According to r²SCAN, alpha-Zr (P63/mmc) has a density of states within about 0.4 eV of the Fermi energy of 0.952 states/eV per atom.
At the optB88-vdW level, Sb substituting for Se (site 2 of 3) in SnPt2Se6 (P-3m1) (16.7% Sb) shows a density of states within about 0.4 eV of the Fermi energy of 0.279 states/eV per atom.
According to PBE, HfWN2 (P-6m2) has a density of states within about 0.4 eV of the Fermi energy of 0.180 states/eV per atom.
According to PBEsol, P2Pd2Sr (Fmmm, #69) has a density of states within about 0.4 eV of the Fermi energy of 0.387 states/eV per atom, a Voigt–Reuss–Hill shear modulus of 57.02 GPa, a Young's modulus (Voigt–Reuss–Hill average) of 147.4 GPa, a VRH Poisson's ratio of 0.293, a speed of sound (longitudinal, polycrystalline) of 5.267 km s⁻¹ and a S-wave velocity of the polycrystalline material of 2.852 km s⁻¹.
At the AM05 level, Al10Cu4Ru (R-3m, #166) (under biaxial strain of +2.4% in the (0001) plane) shows a density of states within about 0.4 eV of the Fermi energy of 0.347 states/eV per atom.
At the PBE level, a neutral Mo-on-Ti antisite (site 2 of 2) in Ti3MoSi8 (Imm2) (36-atom cell) shows a density of states within about 0.4 eV of the Fermi energy of 0.440 states/eV per atom.
According to LDA, fcc copper has a density of states within about 0.4 eV of the Fermi energy of 0.320 states/eV per atom.
At the PBEsol level, Co3MoNi3Ta (Amm2, #38) shows a density of states within about 0.4 eV of the Fermi energy of 0.791 states/eV per atom.